First-principles data

formula & space group & theory & result \\
\hline
Ag$_{2}$FeS$_{4}$Sn & Fmm2 & HSEsol & unit-cell volume (32 atoms) 716.6 Å³ \\
zincblende AlP & - & vdW-DF2 & unit cell volume (8 atoms) 175.9 Å³ \\
MgZnHg2STe3 & Pm & MACE-MPA-0 (machine-learned potential) & unit cell volume 255.7 Å³; number of formula units Z 1 \\
HfLu$_{4}$S$_{8}$ & C2/m & r2SCAN+D4 & conventional cell volume 1233 Å³; number of formula units Z 4 \\
stannite Cu$_{2}$Se$_{4}$SnZn & - & r2SCAN+D3(BJ) & unit cell volume 363.2 Å³; number of formula units Z 2 \\
OsTe2 & Pnnm & PET-MAD-S 1.6 (machine-learned potential) & unit cell volume 140.1 Å³; number of atoms in the cell 6 \\
rocksalt NTi & Fm-3m & CHGNet 0.3.0 (machine-learned potential) & unit cell volume (Z = 4) 76.64 Å³ \\
K3W2Cl9 & P63/m & HSEsol & cell volume V 718.8 Å³; number of formula units Z 2; volume per atom 25.67 Å³ \\
BiDy$_{5}$Hg$_{2}$ & I4/mcm & r²SCAN & conventional cell volume 890.2 Å³; number of atoms in the cell 32; volume per atom 27.82 Å³ \\
A15 V3Ge & Pm-3n & r²SCAN & conventional cell volume (8 atoms) 106.2 Å³ \\
Cs3HSe2O8 & C2/m & r²SCAN & unit cell volume (Z = 2) 546.8 Å³; volume per atom 19.53 Å³ \\
zincblende CdSe & - & GGA-PBEsol & unit cell volume 224.1 Å³; number of atoms in the cell 8 \\